DFT results

InGa₃AlAs₅ [R3m] by DFT (r2SCAN) -> m_h* (harmonic average over directions) 0.150 mₑ
half-Heusler ZrIrSb by MN12-L -> m_h* (harmonic average over directions) 0.346 mₑ
MgCdHgTe₃ [P3m1] by GLLB-SC -> m_h* (harmonic average over directions) 0.160 mₑ
GaBN₂ [Aem2] by rev-vdW-DF2 (remark: doubtful) -> m_h* (harmonic average over directions) 1.275 mₑ